When C16 NiZr2 [#140] is calculated with B3LYP (remark: from a calculation that gave no moduli), the C11 is 148 GPa, the C12 is 147 GPa, the C13 is 80.7 GPa, the C33 is 156 GPa, the C44 is 14.2 GPa and the C66 is -0.2 GPa. As measured, it has a C11 of 154.77 GPa (single crystal, 293 K), a C12 of 128.2 GPa (single crystal, 293 K), a C13 of 85.7 GPa (single crystal, 293 K), a C33 of 144.8 GPa (single crystal, 293 K), a C44 of 24 GPa (CuAl2 (C16) type) and a C66 of 9.66 GPa (single crystal, 293 K).